Computed values

phonons alone in r2SCAN, at 300 K predicts that Ca2MgN in R-3m has a mean free path of electrons at 300 K in r2SCAN, with any correction for spin-orbit coupling of 9.6 nm and a phonon-limited resistivity at 300 K in r2SCAN, with any correction for spin-orbit coupling of 19.46 μΩ cm. phonons alone in r2SCAN, at 300 K gives Ga1 Ge2 Y2 in Immm, #71 a mean free path of electrons at 300 K in r2SCAN, with any correction for spin-orbit coupling of 5.4 nm and a phonon-limited resistivity at 300 K in r2SCAN, with any correction for spin-orbit coupling of 33.52 μΩ cm. the Boltzmann equation for a metal (on r2SCAN's electron-phonon coupling, with PBEsol's spin-orbit correction) gives Al7 Hf6 in R-3m, #166 a mean free path of electrons at 300 K in r2SCAN, with any correction for spin-orbit coupling of 7.7 nm, a phonon-limited resistivity at 300 K of 47.73 μΩ cm, a resistivity at 300 K of a square wire 8 nm wide in r2SCAN, with any correction for spin-orbit coupling of 69.1 μΩ cm, a Drude lifetime of the electrons at 300 K in r2SCAN, with any correction for spin-orbit coupling of 19.4 fs, a ratio of the highest to the lowest resistivity by direction in r2SCAN, with any correction for spin-orbit coupling of 1.42 and a phonon-limited resistivity at 300 K along the best direction in r2SCAN, with any correction for spin-orbit coupling of 38.31 μΩ cm. phonons alone in r2SCAN, at 300 K predicts that Sc3S4 in I4/mmm has a mean free path of electrons at 300 K in r2SCAN, with any correction for spin-orbit coupling of 9.1 nm and a phonon-limited resistivity at 300 K of 26.05 μΩ cm.